DFT results

monoclinic Ti2Si2O7 [C2/m], wavelength: 589 by HSE -> HSE06 refractive index at 589 nm 1.82, double refraction at 589 nm calculated from HSE06 hybrid-functional bands 0.088